{"formula": "FePt2Zn", "sg": "P4/mmm", "xc": "LDA", "remark": "doubtful: it includes the strain energy of another functional's geometry", "formation energy [eV/atom]": -0.35}
{"formula": "C19H11BrN2O3", "sg": "P-1", "xc": "r2SCAN+rVV10", "formation energy [eV/atom]": -0.09}
{"formula": "Hg2Ge2SeS", "sg": "P2_1/m", "case": "2/2 SL", "xc": "PET-OMAD-S+D3(BJ) (machine-learned potential)", "formation energy [eV/atom]": -0.17}
{"formula": "GeNbF6", "sg": "Fm-3m", "xc": "GGA-PBEsol", "formation energy [eV/atom]": -2.56}
{"formula": "Cs2TlNpCl6", "sg": "Pmmn", "xc": "r2SCAN+U", "formation energy [eV/atom]": -2.12}
{"formula": "CdGa2GeN4", "sg": "I-42m", "xc": "r2SCAN+rVV10", "formation energy [eV/atom]": -0.39}
{"formula": "Cs3Br2F", "sg": "Cmcm", "xc": "r2SCAN+rVV10", "formation energy [eV/atom]": -2.30}
{"formula": "C17H10N5O8S4", "sg": "P-1", "xc": "HSE06+D3(BJ)", "remark": "doubtful: it includes the strain energy of another functional's geometry", "formation energy [eV/atom]": -0.11}
{"formula": "ordered ZnSe0.75Te0.25", "sg": "Pmm2", "xc": "LDA", "formation energy [eV/atom]": -0.43}
{"formula": "MnZrCl6", "sg": "R-3", "xc": "r2SCAN+U+rVV10", "formation energy [eV/atom]": -1.89}
{"formula": "Bi2SnTe5", "sg": "P4/mmm", "xc": "r2SCAN+rVV10", "formation energy [eV/atom]": -0.07}
{"formula": "V2FePt9", "sg": "P4/mmm", "xc": "r²SCAN", "formation energy [eV/atom]": -0.45}